DFT results

[PET-OMat-S (machine-learned potential)] rock-salt MgS (space group Fm-3m): cell volume V = 142.7 Å³, number of formula units Z = 4
[r2SCAN+rVV10] AlTi3N4 (space group Pm-3m): cell volume V = 73.76 Å³, number of formula units Z = 1
[hybrid DFT (HSE06)] AgAu3Sb4Te4 (space group Cm) (remark: doubtful: it relaxed to a cell whose proportions differ from the given one's by over 8%): cell volume V = 687.5 Å³, number of formula units Z = 2
[DFT-PBEsol] NiO (space group R3m): volume of the unit cell (hexagonal axes, 18 atoms) = 191.5 Å³, volume per atom = 10.64 Å³
[DFT (r2SCAN)] Ga2AlP2As (space group P3m1): unit cell volume (6 atoms) = 126.6 Å³
[rev-vdW-DF2] SnPtS2Se2 (space group Imm2): conventional cell volume = 582.6 Å³, number of formula units Z = 4
[DFT (r2SCAN)] Sc3Mg2Ru (space group P4/mmm): volume of the unit cell (Z = 1) = 127.4 Å³
[DFT (r2SCAN)] Sc2HfN3 (space group I4/mmm): conventional cell volume (12 atoms) = 136.8 Å³
[DFT-PBE] Li2BeCl4 (space group I-42m): unit cell volume (14 atoms) = 314.6 Å³
[r2SCAN+U] Fe5Ge3O12 (space group Fdd2): conventional cell volume = 1790 Å³, number of formula units Z = 8
[B1WC] Ag2MgGeS4 (space group I-42m): cell volume (Z = 2) = 297.9 Å³
[AM05] Cu (space group Fm-3m): volume of the unit cell = 44.77 Å³, number of atoms in the cell = 4, volume per atom = 11.19 Å³
[DFT (r2SCAN)] Zr2AuH2 (space group I4/mmm): unit-cell volume = 134.9 Å³, number of formula units Z = 2, volume per atom = 13.49 Å³
[DFT-PBEsol] NbCoNO (space group P4/nmm): cell volume = 73.68 Å³, number of formula units Z = 2
[CHGNet 0.3.0 (machine-learned potential)] L12 Ni3Fe (space group Pm-3m): cell volume = 43.70 Å³, number of atoms in the cell = 4
[HSEsol] LiScSe2 (space group P-3m1): cell volume V (Z = 1) = 79.92 Å³
[PET-OMat-S (machine-learned potential)] NiAs-type ZrTe: cell volume (4 atoms) = 96.21 Å³
[MACE-MPA-0 (machine-learned potential)] HfTiRu6C (space group F-43m): cell volume (36 atoms) = 502.7 Å³
[r2SCAN+rVV10] C19H16AuClN2 (space group Cc): cell volume V = 1599 Å³, number of atoms in the cell = 156
[DFT (r2SCAN)] In3GaAl2N6 (space group Cm): cell volume = 622.5 Å³, number of atoms in the cell = 48
[PET-OMat-S (machine-learned potential)] Ba4Pd8As4Bi3Sb (space group Amm2): volume of the conventional unit cell (40 atoms) = 974.5 Å³, volume per atom = 24.36 Å³
[DFT (r2SCAN)] LuRh4B4 (space group I4_1/acd): volume of the unit cell (72 atoms) = 824.4 Å³
[DFT (r2SCAN)] Ta9Nb2 (space group C2/m): conventional cell volume = 397.1 Å³, number of formula units Z = 2, volume per atom = 18.05 Å³
[DFT (r2SCAN)] KCu4(PO4)3 (space group P-1): volume of the unit cell = 474.8 Å³, number of formula units Z = 2